Computed values

Formula & Symmetry & System & Theory & Remark & Result \\
\hline
Ti$_{2}$AlC MAX phase & P6$_{3}$/mmc & Sb at infinite dilution & r2SCAN & it replaces Al & solution enthalpy at the solid solubility limit -0.66 eV; volume change ΔV 0.9 Å³ per solute atom \\
Pd$_{5}$In$_{2}$Sb & I4/mmm & - & r2SCAN & - & unscreened Drude plasma energy 5.60 eV; lowest principal unscreened plasma frequency 4.65 eV; lowest plasmon energy ħω_pl 12.06 eV; LSPR quality factor −ε′/ε″ (λ = 633 nm) 0.51; solar-weighted absorptance of an optically thick sample 36 %; fraction of daylight transmitted by a 10-nm-thick film 36 % \\
Nb$_{2}$RuPt$_{6}$ & C2/m & - & r2SCAN & - & Drude plasma energy ħΩ_p 3.62 eV; RMS Fermi velocity 3.75 ×10⁵ m/s; resistivity–mean free path product (ρλ) 15.1 ×10⁻¹⁶ Ω m²; lowest free-carrier plasma energy 3.43 eV; largest intraband plasma frequency 3.79 eV; product of resistivity and electron mean free path along the most favourable axis 14.1 ×10⁻¹⁶ Ω m² \\
BaAg$_{2}$HfSe$_{4}$ & I222 & - & r2SCAN & - & n$_{a}$ 2.663; index of refraction for b-polarized light 2.625; n (E ∥ c) 2.551 \\
AcAgOSe & P4/nmm & (110) in-plane biaxial strain of +0.5% & r2SCAN & - & computed smallest direct gap 1.459 eV \\
BaY$_{4}$Si$_{3}$O$_{13}$ & P6$_{3}$ & - & HSE06 & - & computed lowest direct bandgap 6.24 eV; computed fundamental gap including spin–orbit effects 6.24 eV \\
Ni$_{4}$TiGeO$_{8}$ & F-43m & double counting: following, kelvin: 600 & r²SCAN+DMFT at 600 K, paramagnetic & - & paramagnetic DMFT band gap 4.5 eV; largest dynamically screened local magnetic moment along a single axis in the paramagnetic phase (DMFT) 1.87 μ_B; largest instantaneous local magnetic moment along one axis from DMFT 1.90 μ_B \\
UBi3K3S8 & R-3m & - & r²SCAN+rVV10 & - & size of the spin moment per uranium atom with spin-orbit interaction included 1.78 μ_B \\